GaAl3N4 in Pm, N vacancy, site 1a at 0.88 0 0.34; r2SCAN with HSE06 band edges (remark: further charges may be stable); unpaired-spin count for q = +3 0.00; unpaired-spin count for q = +2 1; unpaired-spin count for q = +1 0.00; unpaired-spin count for q = 0 1; unpaired-spin count for q = -1 0.00
Fe4Ta in I4/m; r²SCAN; magnetisation μ0M 1.56 T; spin polarization at the Fermi level -19 %
Ga2HgS2Se2 in C2, strained +4.5% in shear between [100] and [010]; PBEsol; min. optical phonon freq. at Γ (imag. as negative) 48.84 cm⁻¹
a-ZrO2 with a Ta3Sr overlayer; r²SCAN (remark: a learned potential made the glass; this method failed a lab check: effective work function on HfO₂); effective workfunction Φ_eff 3.566 eV
Ru2MgO8 in P1; r2SCAN+rVV10; percent expansion of the a axis for 1% volume expansion 0.30; percent change in lattice parameter b per 1% change in volume 0.19; per cent change in c-axis length for a unit-cell volume change of 1 per cent 1.01
FeVP in Pnma; HSE06; highest Fe on-site moment magnitude within atom-centered spheres 1.33 μ_B; highest V on-site moment magnitude within atom-centered spheres 1.33 μ_B
Cs3Ca2NpSe6 in C2/m; r2SCAN+rVV10; net magnetization 0.0 μB per atom
GaRh2Y in P4/mmm; r²SCAN; absorption cross section per unit volume of a small sphere in water from 400 to 700 nm 16 μm²/μm³; absorption cross section per unit volume of a small sphere in water from 700 to 1350 nm 3.9 μm²/μm³
MnFe2SnN in P4/mmm; r²SCAN; DOS(EF) 0.42 per eV per atom
In3PtMg3 in P6_3/mmc; r²SCAN; absorption cross section per unit volume of a small sphere in water from 400 to 700 nm 9.7 μm²/μm³; absorption cross section per unit volume of a small sphere in water from 700 to 1350 nm 3.0 μm²/μm³
C16H39NaO6Si3 in R3; r2SCAN+rVV10; average net Bader charge per Na atom 0.89 e; average net Bader charge per H atom 0.02 e; average net Bader charge per Si atom 3.02 e; average net Bader charge per C atom -0.18 e; average net Bader charge per O atom -1.28 e
AuNiAgF6 in P-31c, calculated at 300 K; r2SCAN+U; intragranular κ_lat along the a axis (grain size 100 nm) 1.7 W/(m·K); intragrain lattice thermal conductivity along b for a grain size of 100 nm 1.7 W/(m·K); lattice thermal conductivity κL of an individual 100 nm crystallite along the c axis 0.91 W/(m·K)